DFT results

According to DFT (LDA), cubic KNa$_{2}$As (space group Fm$\bar{3}$m, No. 225) has a cell volume V of 369.5 Å³, a number of formula units Z of 4 and a volume per atom of 23.09 Å³.
According to DFT (r2SCAN), hexagonal TiMnSn$_{4}$ (space group P6$_{2}$22, No. 180) has a cell volume V of 392.8 Å³ and a number of atoms in the cell of 18.
According to DFT-PBEsol, monoclinic HfSiO$_{4}$ (space group P2, No. 3) has a cell volume V of 296.4 Å³ and a number of formula units Z of 3.
According to DFT-PBEsol, MnNi3TeSe3 (space group R3m) has a cell volume V (hexagonal axes) of 458.0 Å³ and a number of atoms in the cell of 24.
At the SOGGA11 level, monoclinic WMo$_{5}$ (space group C2/m, No. 12) shows a cell volume V of 187.5 Å³ and a number of formula units Z of 2.
According to BEEF-vdW, monoclinic LiAuS$_{2}$ (space group C2/m, No. 12) has a cell volume V of 157.7 Å³ and a number of formula units Z of 2.
According to PET-OMat-S (machine-learned potential), trigonal AlWRu (space group P3m1, No. 156) has a cell volume V (3 atoms) of 45.23 Å³ and a volume per atom of 15.08 Å³.
According to vdW-DF, triclinic AlBrF (space group P$\bar{1}$, No. 2) has a cell volume V of 143.9 Å³ and a number of formula units Z of 2.
According to r2SCAN+rVV10, monoclinic La$_{6}$S$_{5}$ (space group C2/m, No. 12) has a cell volume V (Z = 2) of 601.3 Å³.
At the BEEF-vdW level, monoclinic Hf$_{2}$TiN$_{2}$ (space group C2/m, No. 12) shows a cell volume V (20 atoms) of 263.4 Å³.
At the DFT (r2SCAN) level, rock-salt SiC shows a cell volume V of 65.41 Å³ and a number of formula units Z of 4.
According to Stillinger-Weber (force field), hexagonal ZnTe (space group P6$_{4}$22, No. 181) (remark: doubtful: it relaxed to a cell whose proportions differ from the given one's by over 8%) has a cell volume V (6 atoms) of 160.8 Å³.
According to PET-OMat-S (machine-learned potential), orthorhombic Co$_{3}$Ni$_{3}$Pd$_{2}$ (space group Pmmm, No. 47) has a cell volume V (8 atoms) of 96.48 Å³.
According to r2SCAN+SOC, TaNbW2C3 (space group R3m) has a cell volume V (hexagonal axes, 21 atoms) of 247.5 Å³.
According to rVV10, rhombohedral LiGeAs (space group R$\bar{3}$m, No. 166) has a cell volume V (hexagonal axes, Z = 6) of 363.7 Å³.
At the MACE-MPA-0+D3(BJ) (machine-learned potential) level, monoclinic AuSbO$_{4}$ (space group C2/c, No. 15) shows a cell volume V (Z = 4) of 406.0 Å³.
According to DFT-PBE, TaWCN (space group Cm) has a cell volume V of 172.6 Å³, a number of atoms in the cell of 16 and a volume per atom of 10.79 Å³.
According to DFT-PBE, orthorhombic NbW (space group Cmmm, No. 65) has a cell volume V of 67.72 Å³, a number of atoms in the cell of 4 and a volume per atom of 16.93 Å³.
According to AM05, triclinic Ag$_{2}$ZnSnS$_{3}$Se (space group P1, No. 1) has a cell volume V (8 atoms) of 187.4 Å³.
At the HISS level, In5P4Sb (space group I-4) shows a cell volume V (20 atoms) of 535.8 Å³.
According to rSCAN, YAgCuSn (space group F-43m) has a cell volume V (Z = 4) of 314.3 Å³.
At the MACE-MPA-0 (machine-learned potential) level, hexagonal Ni$_{3}$P (space group P6$_{3}$22, No. 182) shows a cell volume V (8 atoms) of 98.82 Å³.
According to WC, tetragonal perovskite BaTiO$_{3}$ has a cell volume V (Z = 1) of 63.66 Å³.
According to DFT (r2SCAN), monoclinic PbCu$_{2}$F$_{6}$ (space group C2, No. 5) has a cell volume V of 254.2 Å³ and a number of atoms in the cell of 18.
At the DFT (LDA) level, monoclinic CdP$_{4}$ (space group P2$_{1}$/c, No. 14) shows a cell volume V of 197.3 Å³ and a number of formula units Z of 2.
According to MACE-MPA-0 (machine-learned potential), orthorhombic SrYAuS$_{3}$ (space group Cmcm, No. 63) has a cell volume V (24 atoms) of 554.8 Å³.
According to AM05, rhombohedral Zr$_{6}$CSb (space group R$\bar{3}$, No. 148) has a cell volume V (hexagonal axes, Z = 3) of 485.7 Å³.
At the PET-OMAD-S (machine-learned potential) level, tetragonal W$_{3}$Pd$_{2}$ (space group I4/mmm, No. 139) shows a cell volume V (10 atoms) of 150.7 Å³ and a volume per atom of 15.07 Å³.
At the DFT (r2SCAN) level, rhombohedral LuBiO$_{2}$ (space group R$\bar{3}$m, No. 166) shows a cell volume V (hexagonal axes) of 210.1 Å³ and a number of atoms in the cell of 12.
At the DFT (r2SCAN) level, Ba3Mn3N5 (space group P-1) shows a cell volume V of 375.3 Å³, a number of formula units Z of 2 and a volume per atom of 17.06 Å³.
According to PET-MAD-S 1.6 (machine-learned potential), In2GaAs3 (space group Immm) has a cell volume V of 259.8 Å³ and a number of atoms in the cell of 12.
According to DFT (r2SCAN), orthorhombic YRh$_{2}$Zn$_{3}$ (space group Cmmm, No. 65) has a cell volume V (Z = 2) of 196.6 Å³.